DFT results

Au₂SrGeSe₂S₂ in C2, no. 5 / r2SCAN+rVV10 / elastic modulus c11 58.1 GPa / elastic modulus c12 22.7 GPa / elastic modulus c13 30.6 GPa / elastic modulus c22 52.7 GPa / elastic modulus c23 18.3 GPa / elastic modulus c33 62.4 GPa
RhMg₂CaBa in P4/mmm, no. 123 / DFT (r2SCAN) / elastic modulus c11 73.7 GPa / elastic modulus c12 15.2 GPa / elastic modulus c13 16.4 GPa / elastic modulus c33 86.2 GPa / elastic modulus c44 13.5 GPa / elastic modulus c66 13.5 GPa